DFT results

formula  symmetry  theory  volume of the conventional unit cell [Å³]  number of atoms in the cell
B2 ScAg  Pm-3m, cubic  optB88-vdW  39.84  2